Calculated properties

Calculations on HgZnTe2 in I-42d, No. 122 (at p = 3 GPa) with DFT-HSE06 yield a lowest optical phonon at the zone centre (negative if imaginary) of 25.92 cm⁻¹. With DFT-PBEsol, we obtain for Ge2AlTaO6 in Pmm2, No. 25 a lowest optical phonon at the zone centre (negative if imaginary) of -228.0 cm⁻¹, a mean electronic relative permittivity of 6.134 and a long-wavelength refractive index (mean over directions) of 2.477. Calculations on SrO2 in Immm (on the lattice of CaO2) with optB88-vdW yield a lowest optical phonon at the zone centre (negative if imaginary) of 246.4 cm⁻¹. With PET-MAD-S 1.6 (machine-learned potential), we obtain for Cd2HgSeTe2 in Cm, No. 8 a lowest optical phonon at the zone centre (negative if imaginary) of 22.70 cm⁻¹, a mean lattice thermal conductivity at 300 K of 1.261 W/(m K) and a mean lattice thermal conductivity at 300 K with a single isotope of each element of 1.264 W/(m K).